First-principles data

| crystal | symmetry | theory | remark | result |
|---|---|---|---|---|
| GdPd3 | Pm-3m, #221 | PET-OMATPES (a learned potential that was trained on r2SCAN), at its own relaxed structure and not DFT's | - | unit cell volume (Z = 1) 69.80 Å³ |
| La2Bi4O6Te3 | C2/m | r2SCAN+D4 | - | unit cell volume (Z = 2) 623.7 Å³ |
| Cs2LiAgBr3Cl | P4mm, #99 | MACE-MPA-0 (machine-learned potential) | - | unit cell volume (Z = 1) 285.6 Å³; volume per atom 35.70 Å³ |
| Sr2ZnO3 | Pnma, #62 | MACE-MPA-0 (machine-learned potential) | - | unit cell volume (24 atoms) 363.8 Å³ |
| BaPdAg2 | R-3m, #166 | PET-MAD-S 1.6 (machine-learned potential) | - | unit cell volume (hexagonal axes) 308.4 Å³; number of atoms in the cell 12; volume per atom 25.70 Å³ |
| InSb | - | PET-OMAD-S+D3(BJ) (machine-learned potential) | - | unit cell volume 266.7 Å³; number of atoms in the cell 8; volume per atom 33.33 Å³ |
| GePb10C | P3m1, #156 | rVV10 | - | unit cell volume 460.2 Å³; number of formula units Z 1 |
| HgSnAs2 | I-42d, #122 | DFT-HSE06 | - | unit cell volume 455.1 Å³; number of formula units Z 4 |
| Li8B7 | P-6m2, #187 | DFT-PBE | - | unit cell volume 151.8 Å³; number of atoms in the cell 15; volume per atom 10.12 Å³ |
| NiPd3Ti4 | Cm, #8 | MACE-MPA-0 (machine-learned potential) | doubtful | unit cell volume (16 atoms) 241.4 Å³ |
| LiScNiSi | F-43m, #216 | rVV10 | - | unit cell volume 214.5 Å³; number of formula units Z 4 |
| FeTa2O6 | P4_2/mnm, #136 | DFT-r2SCAN | - | unit cell volume (Z = 2) 207.7 Å³ |
| XA-type Fe2CoSi | - | DFT-PBE | - | unit cell volume (16 atoms) 176.0 Å³ |
| BaBOF3 | P2_1/c, #14 | DFT-r2SCAN | - | unit cell volume 311.0 Å³; number of formula units Z 4; volume per atom 12.96 Å³ |
| YSb2O4Cl | P4/mmm, #123 | SevenNet-l3i5 (machine-learned potential) | - | unit cell volume (Z = 1) 128.1 Å³ |
| Ca6SeTeS4 | C2, #5 | DFT-r2SCAN | - | unit cell volume 603.2 Å³; number of atoms in the cell 24; volume per atom 25.13 Å³ |
| WO2(SeO3) | P2_1/m, #11 | r2SCAN+D4 | - | unit cell volume 195.2 Å³; number of atoms in the cell 14; volume per atom 13.94 Å³ |
| LiTl5Br6 | C2/m, #12 | r2SCAN+rVV10 | - | unit cell volume (Z = 2) 783.6 Å³ |
| YbAs | Fm-3m, #225 | SCAN | - | unit cell volume 189.1 Å³; number of atoms in the cell 8; volume per atom 23.64 Å³ |
| L11 CuNi | R-3m, #166 | DFT-PBEsol | - | unit cell volume (hexagonal axes, Z = 3) 64.64 Å³ |
| Al8Te2Se3S3 | Cm, #8 | r2SCAN+D3(BJ) | - | unit cell volume 809.3 Å³; number of formula units Z 2 |
| AlCu | R-3m, #166 | DFT-PBE | - | unit cell volume (hexagonal axes, Z = 3) 83.29 Å³; volume per atom 13.88 Å³ |
| Sr2SeS | P4/mmm, #123 | DFT-PBE | - | unit cell volume (4 atoms) 118.1 Å³ |
| Ca2PdPt3As4 | P-4m2 | DFT-r2SCAN | - | unit cell volume (10 atoms) 192.1 Å³ |